Computed values

Compound & Method & Result \\
\hline
monolayer WSi₂N₄ stacked on monolayer MoTeSe & r²SCAN+rVV10 with HSE06 band edges & conduction band offset Ec(WSi₂N₄) − Ec(MoTeSe) 1.19 eV \\
MoSeS on HfSeS & r²SCAN+rVV10 with HSE06 band edges & conduction band offset Ec(MoSeS) − Ec(HfSeS) 0.366 eV \\
WSi2N4 on WSeTe & r²SCAN+rVV10 with HSE06 band edges & conduction band offset Ec(WSi₂N₄) − Ec(WSeTe) 0.141 eV \\
monolayer MoSeTe stacked on monolayer PdS₂ & r²SCAN+rVV10 with HSE06 band edges & conduction band offset Ec(MoSeTe) − Ec(PdS₂) 0.534 eV \\
TiNBr on ZnPS3 & r²SCAN+rVV10 with HSE06 band edges & conduction band offset Ec(TiNBr) − Ec(ZnPS₃) -2.029 eV \\
monolayer WSe₂ stacked on monolayer WSi₂N₄ & r²SCAN+rVV10 with HSE06 band edges & conduction band offset Ec(WSe₂) − Ec(WSi₂N₄) -0.528 eV \\
monolayer WSSe stacked on monolayer In2Se3-tet & r²SCAN+rVV10 with HSE06 band edges & conduction band offset Ec(WSSe) − Ec(In₂Se₃-tet) 0.645 eV \\
monolayer HfSSe stacked on monolayer WSe₂ & r²SCAN+rVV10 with HSE06 band edges & conduction band offset Ec(HfSSe) − Ec(WSe₂) -1.239 eV \\
monolayer CdI₂ stacked on monolayer In2Se3-oct & r²SCAN+rVV10 with HSE06 band edges & conduction band offset Ec(CdI₂) − Ec(In₂Se₃-oct) 1.82 eV \\